| crystal | space group | system | functional | result |
|---|---|---|---|---|
| Ag3BiS3 | R3c | - | r2SCAN shifted to the HSE06 gap + SOC | calculated onset–gap separation (E_onset − E_gap) 0.72 eV; direct absorption edge (α = 10 μm⁻¹) 2.42 eV; α_dir(589 nm) 1.9 per μm; ideal PCE at 0.5 μm absorber thickness (direct transitions only) 14.1 % |
| MgCd2ZnO4 | Imma | Cd on Zn's site, in the growth that favours it most | r2SCAN with HSE06 band edges | defect formation energy E^f for a mid-gap Fermi level 0.07 eV |
| AsCaPPd2 | I4/mmm | - | r²SCAN | real permittivity ε′ at 633 nm -5.4; imaginary dielectric function ε2(633 nm) 11 |
| BaCs2Pb2Te4 | C2/m | - | PBEsol | directional harmonic mean hole mass ⟨1/mh*⟩⁻¹ 1.044 m0 |